Calculated properties

Zn3ScGaO6 in R3m by HSE06 → electron complexity factor (HSE06) 1, smallest principal electron effective mass (HSE06) 0.32 m_0, maximum eigenvalue of the electron effective mass tensor at the HSE06 level 0.46 m_0, minimum vertical separation between the two lowest conduction bands near the CBM (HSE06) 1.31 eV, assured Nv*K* for electrons (HSE06) 1, assured electron DOS mass mde calculated with the HSE06 hybrid functional 0.35 m_0